formula, space group, method, result
MnICl, "P2₁/m, monoclinic", r²SCAN+U+rVV10, electron effective mass along [010] 0.62 m_0
K₂CoS₂, "Ibam, orthorhombic", r²SCAN+rVV10, electron effective mass m_e* along the c direction 6.4 m_0
K₂Cd(SeO₄)₂·2H₂O, "P1̄, triclinic", DFT-r2SCAN, effective electron mass at 16° to the ab-plane normal 0.46 m_0; m_e* at 15° from [11̄0] 0.49 m_0; m_e* at 11° from [110] 0.61 m_0
BaAl₂P₂, "P2₁/m, monoclinic", DFT-r2SCAN, electron effective mass along [010] 0.16 m_0; effective electron mass at 9° to the a* axis 1.2 m_0; m_e* (9° from [001]) 1.6 m_0
Pm₆WO₁₂, "R3̄, rhombohedral", DFT-r2SCAN, in-plane electron effective mass m*_ab 15 m_0; electron effective mass m_e* along the c direction 5.4 m_0
C₂H₉N₄O₅P, "P1̄, triclinic", r²SCAN+rVV10, electron mass parallel to the a-axis 1.9 m_0
K2Na2NpS4, C2/m, r²SCAN+rVV10, electron effective mass along [010] 3.5 m_0; m_e* at 13° from [101] 35 m_0
Cs3K3HgCl8, R-3m, r²SCAN+rVV10, in-plane electron effective mass m*_ab 0.84 m_0; electron effective mass m_e* along the c direction 0.95 m_0
Al2AsSe4, P4/nnc, r²SCAN+rVV10, in-plane electron effective mass m*_ab 0.57 m_0; electron effective mass m_e* along the c direction 1.1 m_0
Ca₂Ru₂O₇, "Ima2, orthorhombic", DFT-r2SCAN, electron effective mass m_e* along the c direction 0.55 m_0; electron mass parallel to the a-axis 3.2 m_0; electron effective mass along [010] 25 m_0
Li₄Mn₅O₁₀, "P1̄, triclinic", r²SCAN+U, effective electron mass at 10° to the ab-plane normal 1.6 m_0; electron effective mass along a direction 16° from [100] 1.9 m_0; conduction-band effective mass 16° off the ac-plane normal 4.4 m_0
Ca₂InMoO₆, "P2₁/c, monoclinic", r²SCAN+U, electron effective mass along [010] 3.2 m_0; electron effective mass m_e* along the c direction 12 m_0; electron effective mass perpendicular to the bc plane 30 m_0
GdInSe2, R-3m, r²SCAN+rVV10, in-plane electron effective mass m*_ab 0.76 m_0; electron effective mass m_e* along the c direction 5.2 m_0
Na₂SrZrCl₈, "P2/m, monoclinic", r²SCAN+rVV10, electron effective mass along [010] 2.3 m_0; electron effective mass along a direction 19° from [100] 28 m_0
RbCdGaF6, Imma, DFT-r2SCAN, electron mass parallel to the a-axis 0.53 m_0; electron effective mass m_e* along the c direction 0.59 m_0; electron effective mass along [010] 0.61 m_0
Na₂In₂GeS₆, "Cc, monoclinic", r²SCAN+rVV10, m_e* at 3° from [101] 0.46 m_0; m_e* at 4° from [101̄] 0.55 m_0; electron effective mass along [010] 0.56 m_0
C₁₈H₁₈O, "P2₁, monoclinic", r²SCAN+rVV10, electron effective mass along [010] 3.1 m_0; electron mass parallel to the a-axis 12 m_0
Mn₂HfWO₈, "Cmmm, orthorhombic", r²SCAN+U, electron mass parallel to the a-axis 0.51 m_0; electron effective mass m_e* along the c direction 3.3 m_0; electron effective mass along [010] 20 m_0
NaBeAs, "P6₃/mmc, hexagonal", DFT-r2SCAN, in-plane electron effective mass m*_ab 0.55 m_0; electron effective mass m_e* along the c direction 0.61 m_0
Li₂PbThS₄, "P2/m, monoclinic", DFT-r2SCAN, m_e* at 2° from [101] 0.73 m_0; electron effective mass along [010] 0.85 m_0; m_e* at 3° from [101̄] 6.5 m_0
AgPbAsO₄, "P1̄, triclinic", DFT-r2SCAN, m_e* at 28° from [111] 0.56 m_0; m_e* at 15° from [011̄] 0.73 m_0; m_e* at 13° from [11̄1̄] 1.6 m_0
calcium copper oxychloride, "I4/mmm, tetragonal", DFT-r2SCAN, in-plane electron effective mass m*_ab 0.85 m_0
LaAgPF, P4/nmm, DFT-r2SCAN, in-plane electron effective mass m*_ab 0.10 m_0; electron effective mass m_e* along the c direction 1.0 m_0
PbGa₂O₄, "Ama2, orthorhombic", DFT-r2SCAN, electron mass parallel to the a-axis 0.76 m_0; electron effective mass m_e* along the c direction 0.92 m_0; electron effective mass along [010] 9.6 m_0
KNa₃Zr₂Se₆, "C2/m, monoclinic", r²SCAN+rVV10, effective electron mass at 12° to the a* axis 0.68 m_0; m_e* (12° from [001]) 1.2 m_0; electron effective mass along [010] 2.2 m_0
tavorite-type basic ferric sulfate, -, r²SCAN+U, electron effective mass along [010] 12 m_0; effective mass of electrons in the [101] direction 13 m_0
LiTbTe₂, "P3̄m1, trigonal", r²SCAN+rVV10, in-plane electron effective mass m*_ab 0.38 m_0; electron effective mass m_e* along the c direction 1.1 m_0
KTlPtF₆, "P3̄1c, trigonal", DFT-r2SCAN, in-plane electron effective mass m*_ab 3.6 m_0; electron effective mass m_e* along the c direction 3.0 m_0
Li₄GeSiO₆, "C2, monoclinic", DFT-r2SCAN, electron effective mass along [010] 0.58 m_0; electron effective mass along a direction 10° from [100] 0.59 m_0; effective electron mass at 10° to the ab-plane normal 0.97 m_0
TlBi₂CrO₆, "R3, rhombohedral", r²SCAN+U, in-plane electron effective mass m*_ab 0.72 m_0; electron effective mass m_e* along the c direction 0.76 m_0
Zn₂(SeO₄)(TeO₃), "P2₁, monoclinic", DFT-r2SCAN, electron effective mass along [010] 1.3 m_0; m_e* (5° from [001]) 1.4 m_0; effective electron mass at 5° to the a* axis 1.7 m_0
PrV₂O₆(IO₃), "Pbcm, orthorhombic", DFT-r2SCAN, electron effective mass m_e* along the c direction 1.8 m_0; electron mass parallel to the a-axis 50 m_0